Rb2LiAlBi2 in Ibam; HSE06 with spin–orbit coupling; undoped Seebeck coefficient with scattering by density of states (300 K): -914 μV/K; undoped Seebeck coefficient with scattering by density of states (600 K): -474 μV/K; undoped Seebeck coefficient with scattering by density of states (900 K): -320 μV/K